First-principles data

* ordered SnSe0.75S1.25 [Cm, No. 8], atomically thin sheet, 2L: MACE-MPA-0+D3(BJ) (machine-learned potential) cleavage energy 0.36 J/m^2
* ordered In0.25Ga0.75Se [P2_1/m, No. 11], atomically thin sheet, 2L: PBE+D3(BJ) cleavage energy 0.31 J/m^2
* In2SeS [R3m], sheet, 4 layers: PBE+D3(BJ) cleavage energy 0.31 J/m^2
* Sn3S4Se2 [Cm, No. 8], atomically thin sheet, 2L: PBE+D3(BJ) cleavage energy 0.35 J/m^2
* CdI2-type HfS2, atomically thin sheet, 3L: rev-vdW-DF2 cleavage energy 0.33 J/m^2
* ordered In0.5Ga0.5Se0.5Te0.5 [Cm, No. 8], atomically thin sheet, 2L: DFT (LDA) cleavage energy 0.33 J/m^2
* In2GaSe2S [Cm, No. 8], atomically thin sheet, 1-layer slab: PBE+D3(BJ) cleavage energy 0.29 J/m^2
* CdI2-type GeI2 [P-3m1], sheet, 2 layers: rev-vdW-DF2 cleavage energy 0.22 J/m^2
* CuSnO2 [P4mm], sheet, 2 layers: DFT (LDA) cleavage energy 0.45 J/m^2
* VS2 [R-3m], sheet, 2 layers: PBE+D3(BJ) cleavage energy 0.59 J/m^2
* NbSnS4 [P2/m, No. 10], atomically thin sheet, 3L: r2SCAN+D3(BJ)-ATM cleavage energy 0.29 J/m^2
* YNbSe4 [P2/m, No. 10], atomically thin sheet, 2L: PBE+D3(BJ) cleavage energy 0.52 J/m^2
* BiSbTe3 [R3m, No. 160], atomically thin sheet, 2L: PBE+D3(BJ) cleavage energy 0.49 J/m^2
* B4N3P [R-3m], sheet, 2 layers: PET-OMAD-S+D3(BJ) (machine-learned potential) cleavage energy 0.43 J/m^2
* CaAsTe3 [R-3], sheet, 3 layers: r2SCAN+D4 cleavage energy 0.20 J/m^2
* α-SnO, atomically thin sheet, 2L: DFT (LDA) cleavage energy 0.49 J/m^2
* HfSSe [P3m1, No. 156], atomically thin sheet, 3L: PET-MAD-S 1.6+D3(BJ) (machine-learned potential) cleavage energy 0.35 J/m^2
* TaSnS4 [P2/m, No. 10], atomically thin sheet, 3L: optB88-vdW cleavage energy 0.46 J/m^2
* Ce2TeI2 [R-3m, No. 166], atomically thin sheet, 1-layer slab: PBE+D3(BJ) cleavage energy 0.27 J/m^2
* TiSSe [P3m1], sheet, 1 layer: PBE+D3(BJ) cleavage energy 0.53 J/m^2
* 3R-WS2, atomically thin sheet, 1-layer slab: SevenNet-0+D3(BJ) (machine-learned potential) cleavage energy 0.53 J/m^2
* MoO3-II [P21/m], sheet, 2 layers: rev-vdW-DF2 cleavage energy 0.28 J/m^2
* alpha-AgF2 [Pbca], sheet, 2 layers: PBE+D3(BJ) cleavage energy 0.54 J/m^2
* As2Si3O9 [P63/m], sheet, 2 layers: PBE+D3(BJ) cleavage energy 0.46 J/m^2